First-principles data

Q: What does r2SCAN+U give for NaCrGe2O6 (C2/c)?
A: The free path beyond which half of the heat is carried at 300 K by the Boltzmann equation in r2SCAN+U is 20.1 nm and the share of the heat-carrying phonons' scattering that is by four-phonon collisions at 300 K by the Boltzmann equation in r2SCAN+U is 16.0 %.

Task: estimate the r2SCAN+U result for Li2NiO2F (C2/m).
Answer: volume 8 Å³ per atom

Q: What does r2SCAN with HSE06 band edges give for N on Se's site in Ag2Ga2SeS3 (C2)?
A: The transition level above valence band (0/-1) is 0.59 eV and the transition level below conduction band (0/-1) is 1.44 eV.

Task: estimate the r²SCAN result for Ta2Zn2N (P-3m1).
Answer: volume 14 Å³ per atom

Task: estimate the r²SCAN result for pyrochlore gadolinium titanate.
Answer: theoretical least direct gap 3.28 eV and theoretical band gap with spin-orbit coupling 3.18 eV
Measurements on it find a band gap of 3.5 eV (cubic pyrochlore).

Task: estimate the r2SCAN+rVV10 result for a-Ba0.34Ti0.07Te0.59O1.66 (remark: a learned potential made the glass).
Answer: harmonic heat capacity (100 K) 0.195 J/(g K), harmonic heat capacity (150 K) 0.255 J/(g K), harmonic heat capacity (200 K) 0.297 J/(g K), harmonic heat capacity (250 K) 0.328 J/(g K), harmonic heat capacity (300 K) 0.351 J/(g K) and harmonic heat capacity (400 K) 0.381 J/(g K)

Task: estimate the HSE result for InPd6Te (P4/mmm) (ε_[110] = +1%, uniaxial).
Answer: theoretical band gap 0.0 eV

Task: estimate the r²SCAN result for La4Au (I4/mmm).
Answer: interband ε2 (0.5 eV) 43, interband ε2 (0.75 eV) 37, interband ε2 (1 eV) 37, interband ε2 (1.25 eV) 41, interband ε2 (1.5 eV) 33 and interband ε2 (2 eV) 22

Task: estimate the r²SCAN result for Sc3Mg2Pd2 (C2/m).
Answer: plasma frequency 3.05 eV, rms Fermi velocity 3.11 ×10⁵ m/s, resistivity times mean free path 17.8 ×10⁻¹⁶ Ω m², lowest plasma frequency 2.53 eV, highest plasma frequency 3.58 eV and resistivity times mean free path along best axis 13.1 ×10⁻¹⁶ Ω m²

Q: What does r2SCAN shifted to the HSE06 gap give for Na3H2F (P-3m1)?
A: The onset of direct absorption at 1 per μm is 5.93 eV, the theoretical onset above band gap is 1.13 eV, the onset of direct absorption at 10 per μm is 6.09 eV, the direct absorption at 589 nm is 0.00 per μm and the efficiency of an ideal solar cell 0.5 μm thick by direct absorption is 0.0 %.

Task: estimate the r²SCAN result for SrRh2Sn (P63/mmc).
Answer: electrons per atom (filled shells, Rh 4d) 8.7, band centre from the Fermi level (filled shells, Rh 4d) -1.76 eV, electrons per atom (filled shells, Sn 5s) 1.4, band centre from the Fermi level (filled shells, Sn 5s) -7.90 eV, electrons per atom (filled shells, Sn 5p) 2.8 and band centre from the Fermi level (filled shells, Sn 5p) -3.00 eV

Q: What does r²SCAN give for Hf3Rh4Al8 (Fm-3m) (remark: metallic, and in good metals electrons carry most of the heat)?
A: The bulk over shear modulus is 1.66, the longitudinal sound speed is 5.99 km/s, the transverse sound speed is 3.46 km/s, the mean sound speed is 3.84 km/s, the Debye temperature is 458 K and the minimum lattice thermal conductivity is 1.2 W/(m K).

Task: estimate the r²SCAN result for SrCdAs2O7 (P-1).
Answer: elastic constant (C45) -0.7 GPa, elastic constant (C46) -1.6 GPa and elastic constant (C56) -2.4 GPa

Q: What does r²SCAN give for Y2AuGa3 (Cm)?
A: The resistivity times mean free path along worst axis is 24.2 ×10⁻¹⁶ Ω m² and the spin polarisation of current is 30 %.

Q: What does r²SCAN give for Li4Ga3Si3O12Cl (P-43n) (at 600 K)?
A: The median free path (heat carriers) is 36 nm, the median speed (heat carriers) is 2.9 km/s and the median lifetime (heat carriers) is 12 ps.

Task: estimate the r2SCAN+rVV10 result for BaCuAs (P63/mmc).
Answer: bulk modulus 60 GPa